Computed values

We ran r2SCAN meta-GGA on HgGa₄P₄Se (No. 160) (at 600 K) and found that its median free path ℓ of the phonons that carry heat is 10 nm, its median speed of heat-carrying phonons is 2.3 km s⁻¹ and its median phonon scattering time for heat-carrying modes is 4.6 ps.